formula & space group & method & static dielectric constant ε$_{0}$ \\
\hline
BaCu$_{2}$ZrS$_{4}$ & I222 & r2SCAN meta-GGA & 13.4 \\